With DFT (LDA), we obtain for NiCo2Ta (P4/mmm) a net magnetic moment per formula unit of 0.68 μB. With hybrid DFT (HSE06), we obtain for K3CrH6 (Fm-3m) (remark: another spin order may be lower) a net magnetic moment per formula unit of 3.0 μB.